When La8Ga2Al (space group Immm) is calculated with r2SCAN meta-GGA, the interband contribution to ε2 at 3 eV is 11 and the interband contribution to ε2 at 5 eV is 5.6.

When Nb₂InO₆ (space group C2/m, no. 12) is calculated with r2SCAN meta-GGA (remark: has imaginary modes; may be too low, without LO-TO splitting), the maximum phonon frequency is 795 cm-1.

When F on Se's site in Zn2SeS (space group R3m) is calculated with r2SCAN with HSE06 band edges, the ZPL position for hole capture by a center of charge -1 is 1.67 eV, the structural relaxation energy after a defect of charge -1 captures a hole is 0.76 eV, the vertical emission energy for radiative hole capture by the -1 state is 0.91 eV and the free-to-bound emission linewidth at 300 K (hole capture in charge state -1) is 0.48 eV.

When MoW₃S₃Se₅ (space group P3m1, no. 156) (at 1.5 GPa) is calculated with rVV10, the minimum optical phonon frequency ω_min at the Γ point (imaginary modes negative) is 18.39 cm-1.

We ran r2SCAN meta-GGA on CdMgSe₂ (space group Pmc2₁, no. 26) and found that its enthalpy of formation is -1.12 eV per atom.

When Al₃Ga₂Zr (space group C2/c, no. 15) is calculated with r2SCAN meta-GGA, the volume per atom is 16.9 Å³/atom.

We ran r2SCAN+rVV10 on LaZrTa3O11 (space group C2) and found that its G-modulus is 71 GPa and its Young's modulus is 189 GPa.

We ran r2SCAN + spin-orbit coupling on ZnBa₂Sb₂ (space group Ibam, no. 72) (remark: The undoped crystal's own electrons and holes change the coefficient by 10 μV/K or more up to 10¹⁹ per cm³ at 600 K and up to 10¹⁹ at 900 K, and the second set's often at heavier doping and lower temperature too. Those values hang on the gap, and on giving electrons and holes the same relaxation time. r2SCAN usually makes a gap too narrow. HSE06 gives these bands a gap of 0.58 eV) and found that its thermopower S (undoped, T = 300 K) is 202 μV K⁻¹, its thermopower S (undoped, T = 600 K) is 89 μV K⁻¹ and its thermopower S (undoped, T = 900 K) is 43 μV K⁻¹.